Compound; Symmetry; Theory; High-frequency dielectric constant with the band gap corrected to the HSE06 value; Total (electronic + ionic) dielectric constant with the gap shifted to that of HSE06
rocksaline MgMoN2; -; PBEsol, with the gap widened to HSE06's; 10.6; 14.7
Ag2S3; Fdd2; PBEsol, with the gap widened to HSE06's; 5.5; 7.9